* trigonal In$_{2}$GaSb$_{3}$ in #156: PET-OMat-S (machine-learned potential) conventional cell volume 206.5 Å³, number of formula units Z 1, volume per atom 34.42 Å³
* orthorhombic Cr$_{4}$SiB$_{4}$ in #71: r2SCAN conventional cell volume 154.1 Å³, number of formula units Z 2
* tetragonal CuAgIn$_{2}$S$_{4}$ in #82: LDA conventional cell volume (16 atoms) 349.1 Å³, volume per atom 21.82 Å³
* rhombohedral InGa$_{3}$P$_{2}$As$_{2}$ in #160: PET-OMat-S (machine-learned potential) conventional cell volume (hexagonal axes) 569.3 Å³, number of atoms in the cell 24, volume per atom 23.72 Å³
* monoclinic MgAsPN$_{4}$ in #9: PBEsol conventional cell volume (Z = 4) 349.7 Å³
* Nb4Au in I4/m: MACE-MPA-0 (machine-learned potential) conventional cell volume (Z = 2) 180.5 Å³, volume per atom 18.05 Å³
* orthorhombic YScInN$_{3}$ in #65: PBEsol conventional cell volume (Z = 4) 306.5 Å³
* S in P42/mnm: r2SCAN+D3(BJ) conventional cell volume (4 atoms) 92.44 Å³
* Hf6O9N2 in Cm: PBE conventional cell volume 402.2 Å³, number of formula units Z 2
* orthorhombic In$_{2}$GaAlN$_{2}$P$_{2}$ in #38: PBEsol conventional cell volume 277.7 Å³, number of formula units Z 2
* tetragonal RbI$_{2}$ in #139: MACE-MPA-0 (machine-learned potential) conventional cell volume 679.5 Å³, number of formula units Z 4, volume per atom 56.63 Å³
* chiolite-type Na$_{5}$Cr$_{3}$F$_{14}$: r2SCAN+U conventional cell volume 541.2 Å³, number of atoms in the cell 44
* cubic LaCu$_{3}$Ga$_{4}$O$_{12}$ in #204: r2SCAN conventional cell volume 396.8 Å³, number of formula units Z 2
* tetragonal NiPtCuAl in #129: r2SCAN conventional cell volume 101.1 Å³, number of formula units Z 2, volume per atom 12.64 Å³
* cubic LaAlCl$_{6}$ in #225: PBEsol+SOC conventional cell volume (32 atoms) 1035 Å³
* SiGe in Cm: GFN1-xTB (tight binding) conventional cell volume 461.4 Å³, number of formula units Z 10